Computed values

Crystal	Symmetry	Theory	Computed direct gap Eg^dir [eV]
Ba2AlH7	C2/c, No. 15	HSE06 hybrid DFT	4.16